DFT results

Compound; Space group; Case; Functional; Remark; Result; measured
HfCuNaSe2S; Cmcm; -; DFT-r2SCAN; -; "electron DOS effective mass 0.84 m₀; conduction-band effective DOS at 300 K 1.9e+19 per cm³; gap to the next-higher conduction band 0.06 eV; effective hole mass 0.54 m₀; DOS effective mass m*_DOS (holes) 0.93 m₀; valence-band effective DOS at 300 K 2.2e+19 per cm³"; -
La8GeSe4S3; R-3m; -; r2SCAN+rVV10; -; "EF-referenced center of mass of the occupied Ge 4p partial DOS -1.68 eV; occupation n_4p per Se atom 4.5; EF-referenced center of mass of the occupied Se 4p partial DOS -4.22 eV; occupation n_3p per S atom 4.5; EF-referenced center of mass of the occupied S 3p partial DOS -4.67 eV"; -
Li3ScB2O6; P2_1/c; -; r2SCAN shifted to the HSE06 gap; -; "static refractive index n(0) 1.67; optical dielectric constant 2.80; refractive index at a wavelength of 589 nm 1.69; birefringence Δn at long wavelengths 0.033; double refraction for 589 nm light 0.034; Abbe number 58"; -
CsCl-type LiTl (111) on rhombohedral Bi4Se3 (0001); -; -; r2SCAN+rVV10; -; "work of separation 0.77 J/m^2; minimum atom–atom distance between film and substrate 2.50 Å; work function of LiTl minus that of Bi4Se3 -1.84 eV"; -
NiHfB2O6; Pnn2; -; r2SCAN+U; -; E_form -2.70 eV/atom; -
Na2TlInBr4; P2/m; +3% uniaxial strain along [100], other dimensions held; DFT-HSE06; without LO-TO splitting; highest phonon wavenumber at q = 0 (without LO–TO splitting) 136 cm-1; -
SnCSi6; Cm; -; DFT-HSE06; -; E_form 0.31 eV/atom; -
Rh5MnSe8; F-43m; -; DFT-r2SCAN; -; "Curie temperature 463 K; mean-field transition temperature TMF 543 K; Weiss temperature -255 K; energy span of the magnon dispersion 128 meV"; -
δ-Ni2Si (001) on α-B6O (01-12); -; -; r2SCAN+rVV10; this method failed a lab check: work of separation; work of separation 3.15 J/m^2; -
Ga5P3Se3; Pmm2; -; r2SCAN+SOC; The undoped crystal's own electrons and holes change the coefficient by 10 μV/K or more up to 10¹⁸ per cm³ at 900 K, and the second set's often at heavier doping and lower temperature too. Those values hang on the gap, and on giving electrons and holes the same relaxation time. r2SCAN usually makes a gap too narrow. HSE06 gives these bands a gap of 1.58 eV; "thermopower S (undoped, a direction, 600 K) -263 μV K⁻¹; thermopower S (undoped, a direction, 900 K) -188 μV K⁻¹; intrinsic Seebeck coefficient along the b axis at 600 K -1021 μV K⁻¹; intrinsic Seebeck coefficient along the b axis at 900 K -783 μV K⁻¹; Sc (undoped, 600 K) -751 μV K⁻¹; Sc (undoped, 900 K) -581 μV K⁻¹"; -
Sc3.75Mn1.25Ge3; P63/mcm; random alloy; DFT-r2SCAN; -; "average sphere-integrated spin moment magnitude per Mn atom 3.98 μB; average sphere-integrated spin moment magnitude per Sc atom 0.06 μB"; -
BiClTe on antimonene; -; -; r2SCAN+rVV10 with HSE06 band edges; -; electron barrier from antimonene into BiClTe -0.998 eV; -
zinc-blende CdSe; F-43m; -; CHGNet 0.3.0 (machine-learned potential); -; "longitudinal sound speed in the polycrystalline material 3.586 km/s; polycrystalline transverse sound velocity 1.602 km/s; Debye temperature ΘD from the average sound velocity 173.4 K"; CdSe (P63mc): longitudinal speed of sound = 3.86 km/s (300 K), transverse speed of sound = 1.54 km/s (300 K), Debye temperature = 181 K
IrLaC2; Cc; -; DFT-r2SCAN; -; "absorptive part of the interband relative permittivity at 3 eV 16; absorptive part of the interband relative permittivity at 5 eV 7.5"; -
InYLa6; P4/mmm; -; DFT-r2SCAN; -; "ωp 1.87 eV; vF,rms 2.20 ×10⁵ m/s; λ × ρ0 33.6 ×10⁻¹⁶ Ω m²; lowest free-carrier plasma energy 1.76 eV; maximum Drude plasma frequency 1.93 eV; ρ0λ along the best axis 32.1 ×10⁻¹⁶ Ω m²"; -
Ni2La2Te; P6_3/mmc; -; r2SCAN+rVV10; -; E_form -0.87 eV/atom; -